r2SCAN+rVV10 gives V2CoS6 [C2/m] a magnetic moment per atom of 0.00 μ_B/atom.
r2SCAN+rVV10 gives CdSnAsP [I212121] a mean Bader atomic volume of cadmium of 22.5 Å³, a mean Bader atomic volume of tin of 23.7 Å³, a mean Bader atomic volume of arsenic of 31.0 Å³ and a mean Bader atomic volume of phosphorus of 28.9 Å³.
r²SCAN predicts that InAgCa4 [P21/m] has a ρ × λ (worst axis) of 40.1 ×10⁻¹⁶ Ω m².
r2SCAN and r2SCAN+rVV10 predicts that WTe2 [P-6m2] (remark: signs depend on the cell's orientation) has an ionic Pockels tensor component r22^ion of -0.03 pm/V.
r2SCAN+rVV10 predicts that NpIn2TlBr6 [R3] has an energy above hull (E_hull) of 81 meV per atom, an E_coh of 3.35 eV atom⁻¹, a ρ of 5.35 g cm⁻³ and a heat of formation with spin-orbit effects included of -1.156 eV atom⁻¹.
r²SCAN predicts that SnNaCs2OF5 [I4mm] has an energy separation between the two highest valence bands of 0.00 eV.
r²SCAN predicts that InV8Nb3 [P3m1] has a 4d-projected electron count per Nb site in the occupied bands of 4.3, an E_F-referenced center of mass of the occupied Nb 4d partial DOS of -1.66 eV, a 3d-projected electron count per V site in the occupied bands of 4.0, an E_F-referenced center of mass of the occupied V 3d partial DOS of -1.39 eV, a 5s-projected electron count per In site in the occupied bands of 1.1 and an E_F-referenced center of mass of the occupied In 5s partial DOS of -6.58 eV.
r²SCAN gives K6OSeS [P-3m1] (2:2 superlattice) an enthalpy of formation of -1.23 eV atom⁻¹.
r2SCAN+rVV10 gives SnLa4PSe2 [P2/m] a wavelength of the dip in reflectivity of 570 nm and a reflectivity at the bottom of the spectral dip of 28 %.
HSE06+BSE gives NbYSrBaO6 [I-4] a binding energy E_b of the lowest-energy direct exciton of 0.919 eV, a lowest bright exciton energy of 4.244 eV and a n(589 nm) with excitonic effects of 2.155.
r²SCAN predicts that RhAg6F12 [R-3] has a 15 component of the elastic stiffness tensor in Voigt notation of -1.2 GPa.
HSE06 gives GaInZnSeS3 [P1] a calculated bandgap of 2.75 eV.
r2SCAN+rVV10 predicts that C0.78H0.22 glass (1.914 g/cm3) (remark: a learned potential made the glass) has a scalar pressure P of -0.2 GPa.
r2SCAN+rVV10 predicts that As30Ge30Te28Se12 glass (remark: a learned potential made the glass; its conductivities tend to be high) has a minimum thermal conductivity κ_min at 300 K from the Cahill model of 0.31 W/m·K, a Cahill-Pohl lower limit to the thermal conductivity at high T of 0.32 W/m·K, a longitudinal sound velocity of 2.56 km/s and a transverse speed of sound of 1.42 km/s.
r2SCAN+rVV10 predicts that a Fe2P-type Pd2Si(10-10)/TiSi2(001) [Cmcm] junction has a work of separation per unit area of 3.45 J m-2, a shortest distance across the interface of 2.28 angstrom and a ΔΦ (Pd2Si relative to TiSi2) of 0.09 eV.
r²SCAN gives Mo3Zr4 [P6/mmm] an ε_2 at 0.5 eV excluding the intraband (Drude) term of 80, an ε_2 at 0.75 eV excluding the intraband (Drude) term of 52, an ε_2 at 1 eV excluding the intraband (Drude) term of 45, an ε_2 at 1.25 eV excluding the intraband (Drude) term of 52, an ε_2 at 1.5 eV excluding the intraband (Drude) term of 49 and an ε_2 at 2 eV excluding the intraband (Drude) term of 35.